First-principles data

Calculations on Nb2NiSi2 (niobium nickel silicide) (Immm, orthorhombic) with DFT (r2SCAN) yield a unit cell volume of 141.3 Å³, a number of atoms in the cell of 10 and a volume per atom of 14.13 Å³.